Calculated properties

According to r2SCAN, lanthanum magnesium titanate (La2MgTiO6) in P21/c, no. 14 has a one-dimensional √⟨u²⟩ for O at 0 K of 5.7 pm, a one-dimensional √⟨u²⟩ for O at room temperature of 8.2 pm, a one-dimensional √⟨u²⟩ for Mg at 0 K of 4.7 pm, a one-dimensional √⟨u²⟩ for Mg at room temperature of 6.5 pm, a one-dimensional √⟨u²⟩ for Ti at 0 K of 3.7 pm and a one-dimensional √⟨u²⟩ for Ti at room temperature of 6.0 pm.